At the r2SCAN level, TiCu4Zn3 (space group P4/mmm) shows an absorptive part of the interband relative permittivity at 0.5 eV of 91, an absorptive part of the interband relative permittivity at 0.75 eV of 47, an absorptive part of the interband relative permittivity at 1 eV of 37, an absorptive part of the interband relative permittivity at 1.25 eV of 24, an absorptive part of the interband relative permittivity at 1.5 eV of 21 and an absorptive part of the interband relative permittivity at 2 eV of 18.
At the r2SCAN level, Zr6Sn2Si (space group P-62m) shows an absorptive part of the interband relative permittivity at 3 eV of 17 and an absorptive part of the interband relative permittivity at 5 eV of 8.5.